Calculated properties

r2SCAN + spin-orbit coupling predicts that Ni2 Rh3 [C2/m, #12] has an orbital moments (spins along b, Ni) of 0.057 μB. r2SCAN + spin-orbit coupling gives Co1 Ir1 Nb1 Rh1 [Pmmm, #47] an orbital moments (spins along a, Co) of 0.070 μB and an orbital moments (spins along c, Co) of 0.056 μB. r2SCAN + spin-orbit coupling gives B1 Mn1 Ti1 [P-62m, #189] an orbital moments (spins along c, Ti) of -0.004 μB and an orbital moments (spins along a, Ti) of -0.005 μB. r2SCAN + spin-orbit coupling gives MgCoIn2 [Imm2] an orbital moments (spins along a, Co) of 0.077 μB. r2SCAN + spin-orbit coupling gives Al2 B1 Fe2 La1 [P4/mmm, #123] an orbital moments (spins along [1 −1 0], Fe) of 0.050 μB. r2SCAN + spin-orbit coupling gives Zr3NbCo8 [R3m] an orbital moments (spins along c, Nb) of -0.011 μB. r2SCAN + spin-orbit coupling predicts that LaMnO4 [I41/amd] has an orbital moments (spins along c, Mn) of -0.030 μB and an orbital moments (spins along a, Mn) of -0.023 μB. r2SCAN + spin-orbit coupling gives La1 Mn1 Pd1 Si2 [I-4m2, #119] an orbital moments (spins along c, Pd) of 0.012 μB and an orbital moments (spins along a, Pd) of 0.010 μB.